Simulation summary

r2SCAN+U run on Ra2CoMoO6 (Fm-3m) finished: ΔE_hull = 0.0 meV atom⁻¹, density = 8.39 g/cm3, E_form (SOC) = -2.402 eV per atom
HSE06 + spin-orbit coupling run on MgSc₂HfS₆ (R3, #146), holes finished: Seebeck coefficient at 900 K and a carrier concentration of 1e+18 cm⁻³ = 687 uV/K, Seebeck coefficient at 900 K and a carrier concentration of 1e+19 cm⁻³ = 490 uV/K, Seebeck coefficient at 900 K and a carrier concentration of 1e+20 cm⁻³ = 300 uV/K, Seebeck coefficient at 900 K and a carrier concentration of 1e+21 cm⁻³ = 145 uV/K
r2SCAN and r2SCAN+rVV10 run on Ruddlesden-Popper Ba₂ZrS₄ finished: total (electronic + ionic) dielectric constant = 36.6
r2SCAN with HSE06 band edges run on Bi₃In₅S₁₂ (C2/m, #12), F incorporated on the S sublattice (F_{S}), Wyckoff 4i, x = 0.19, y = 0, z = 0.35, growth conditions giving the defect its lowest formation energy (remark: further charges may be stable) finished: E_f(q = +1, E_F = E_VBM) = -1.20 eV
r²SCAN run on Fe₂Pt₃Cu (P4/mmm, #123) finished: plasma frequency ω_p = 6.69 eV, rms band velocity at the Fermi level = 6.30 ×10⁵ m/s, product of electrical resistivity ρ and carrier mean free path λ = 8.04 ×10⁻¹⁶ Ω m², minimum plasma frequency = 6.03 eV, plasma frequency along the direction where it is highest = 6.99 eV, best-axis ρλ = 6.81 ×10⁻¹⁶ Ω m²
r²SCAN run on SrMg₂Cu₄ (I4/mcm, #140) finished: width of the hyperbolic region = 0.00 eV, average interband dielectric loss factor ε″ over the 800–2500 nm band = 33
r2SCAN+rVV10 run on PtRhSe₄ (P2/m, #10) finished: average interband dielectric loss factor ε″ over the 800–2500 nm band = 21
AMSET without the carriers' screening of phonons (r2SCAN's bands fitted to HSE06's, with spin-orbit coupling) run on CdP2 (I4122) finished: relative contribution of polar optical phonons to hole scattering in the pure crystal at 600 K = 99 %, best-to-worst-axis S²σ ratio at 600 K from AMSET, at the hole concentration that maximises the best-axis S²σ = 1.7, maximum p-type power factor along the best axis at 600 K from AMSET = 33.9 μW/(cm K²), σ (p = 10¹⁹ cm⁻³, 600 K, AMSET) = 53 S/cm, hole drift mobility μ computed using AMSET at a carrier density of 10¹⁹ cm⁻³ and 600 K = 33 cm²/(V s)
r²SCAN run on Zr₂Al₃C₄ (P6₃/mmc, #194) finished: main component V_zz of the EFG tensor at Zr = -0.23 ×10²¹ V/m², electric field gradient asymmetry η at the zirconium nucleus = 0.00, magnitude of the Zr quadrupole coupling constant = 0.963 MHz, Zr NQR frequency ν_NQR (highest line) = 0.289 MHz
r2SCAN+rVV10 run on amorphous Ta₂₀.₆La₁₁.₁O₆₈.₃ (remark: a learned potential made the glass; this method failed its lab check; its conductivities tend to be low) finished: κ_AF(100 K) = 0.350 W m-1 K-1, κ_AF(150 K) = 0.459 W m-1 K-1, κ_AF(200 K) = 0.537 W m-1 K-1, κ_AF(250 K) = 0.594 W m-1 K-1, κ_AF(400 K) = 0.689 W m-1 K-1, κ_AF(500 K) = 0.719 W m-1 K-1
GGA-PBEsol run on MgLi₂SiSe₄ (I-42m, #121) finished: bulk modulus B_0 = 38 GPa
r²SCAN run on Ba3YTi2O9 (P-3m1) finished: main component V_zz of the EFG tensor at Y = -2.94 ×10²¹ V/m², electric field gradient asymmetry η at the yttrium nucleus = 0.00, main component V_zz of the EFG tensor at Ti = 0.66 ×10²¹ V/m², electric field gradient asymmetry η at the titanium nucleus = 0.00, magnitude of the Ti quadrupole coupling constant = 3.94 MHz, Ti NQR frequency ν_NQR (highest line) = 0.844 MHz
r²SCAN run on GaVO2 (R-3m), (01-15) surface, ending in half a plane of Ga over O finished: vertical relaxation of surface gallium (negative towards the centre of the slab) = 0.10 Å
r2SCAN+U run on RbIn2NpCl6 (R3) finished: main component V_zz of the EFG tensor at Rb = 2.77 ×10²¹ V/m², electric field gradient asymmetry η at the rubidium nucleus = 0.00, magnitude of the Rb quadrupole coupling constant = 8.94 MHz, Rb NQR frequency ν_NQR (highest line) = 4.47 MHz
r²SCAN run on BaPd₂P₄ (I4/mmm, #139) finished: Eliashberg coupling constant λ = 0.38, relative contribution of the three lowest phonon branches to λ = 33 %, superconducting critical temperature T_c = 0.17 K, anisotropic superconducting transition temperature = 0.43 K, McMillan T_c = 0.22 K, T_c^AD = 0.22 K
HSE run on BaMgAg2V2O8 (P-3) finished: calculated maximum bandgap in the neighbourhood of the Fermi energy = 4.374 eV, calculated energy of the lowest unoccupied state relative to the highest occupied state = 4.374 eV